Calculated properties

According to DFT (r2SCAN), rhombohedral Y4Rh9Ge5 (10-14) (space group R-3m) (outermost layer Y, subsurface Ge) has a work function of 4.1 eV.
According to DFT-PBEsol, stannite-type copper manganese tin sulfide (biaxially strained by +1.5% in the (110) plane, cell otherwise fixed) has a min. optical phonon freq. at Γ (imag. as negative) of 74.49 cm^-1.
According to hybrid DFT (HSE06), O vacancy in amorphous TeO2 (mean over sites, Fermi level at the valence band's top, against O2 molecules) (remark: this method failed its lab check; a learned potential made the glass) has a formation energy of the +2 charge state of -2.22 eV, a formation energy of the +1 charge state of 0.25 eV, a formation energy of the 0 charge state of 1.82 eV, a formation energy of the -1 charge state of 4.82 eV and a formation energy of the -2 charge state of 6.92 eV.
According to DFT (r2SCAN), Rb2SbF5 (space group Cmcm) has a C44 of 8.0 GPa, a C55 of 24.0 GPa and a C66 of 13.7 GPa.
At the r2SCAN shifted to the HSE06 gap + spin-orbit coupling level, orthorhombic Ba3Pb2(BO3)3Br (space group C222_1) shows a refractive index for 589 nm light polarised parallel to the a-axis of 1.99, a refractive index n along [010] at λ = 589 nm of 1.99 and a real part of the refractive index for E ∥ c at 589 nm of 2.01.
According to DFT-PBEsol, orthorhombic LiMg2Ir3Ni3Ga3 (space group Imm2) has a volume of 13 Å³ per atom.
According to DFT (r2SCAN), D024 ZrPd3 (space group P6_3/mmc) has a Drude plasma frequency in the a direction of 2.8 eV and a plasma frequency ω_p along c of 3.2 eV.
According to DFT (r2SCAN), tetragonal CaCo4Sn2Ge4 (space group I-42m) has an absorptive part of the interband relative permittivity at 0.5 eV of 20, an absorptive part of the interband relative permittivity at 0.75 eV of 9.8, an absorptive part of the interband relative permittivity at 1 eV of 9.5, an absorptive part of the interband relative permittivity at 1.25 eV of 11, an absorptive part of the interband relative permittivity at 1.5 eV of 18 and an absorptive part of the interband relative permittivity at 2 eV of 26.
At the DFT (r2SCAN) level, Sr9Cu2Zn4O14 (space group C2/m) (at 600 K) shows a lattice thermal conductivity of 1.9 W/(m K), an isotopically pure lattice thermal conductivity of 1.9 W/(m K), a lattice thermal conductivity κ_L for 100 nm grains of 1.6 W/(m K), a lattice contribution to the thermal diffusivity of 0.72 mm²/s, a constant-volume heat capacity of 2.58 MJ/(m³ K) and an anharmonic phonon line width in % of frequency (heat-capacity-weighted average) of 6.3.
According to DFT (r2SCAN), orthorhombic LuCuO3 (space group Pnma) has an unsigned quadrupole coupling constant (QCC) of Cu of 77.3 MHz and a highest Cu NQR frequency of 38.6 MHz.
At the DFT-PBEsol level, tetragonal LaNiAs (space group I4_1md) (cell parameters taken from LaPtAs) (remark: without LO-TO splitting) shows a highest optical phonon frequency at Γ of 197 cm^-1.
According to r2SCAN with HSE06 band edges, a Zn_Na center in tetragonal NaZnP (space group P4/nmm) (remark: further charges may be stable) has a no-phonon line energy for hole trapping by the defect in charge state -1 of 0.98 eV, a Franck–Condon shift for hole capture at charge -1 of 0.29 eV, a mean phonon energy E_ph for capture of a hole by the -1 charge state of 24 meV, a HR factor S, lower limit (h⁺ capture, charge state -1) of 12.0, a classical activation barrier to radiationless hole capture at a centre of charge -1 of 0.42 eV and a peak photon energy emitted if hole capture by the -1 charge state is radiative of 0.69 eV.
According to DFT (r2SCAN), Y4Co3Cu (space group Pmm2) has a distance between nearest cobalt atoms of 2.25 Å, a shortest Co–Cu distance of 2.42 Å, a shortest Y–Co distance of 2.86 Å and a shortest Y–Cu distance of 2.93 Å.
At the DFT (r2SCAN) level, orthorhombic GaRhS3 (space group Pnma) shows a G-modulus of 23.7 GPa, a Young modulus of 60.6 GPa, a Poisson coefficient of 0.28, a theoretical density of 4.27 g/cm^3, a bulk modulus of elasticity of 43.0 GPa and a universal anisotropic index of 2.0.
At the r2SCAN+rVV10 with HSE06 band edges level, a Sb_Te center in monoclinic BiGaTe (space group Cm) (2a position (0.25, 0, 0.68), optimal growth conditions for forming this defect) shows a ΔH_f (E_F = E_VBM + E_g/2) of 0.41 eV.
According to PET-OMat-S (machine-learned potential), triclinic Ag2CdSiS3Te (space group P1) has a volume of 25 Å³ per atom.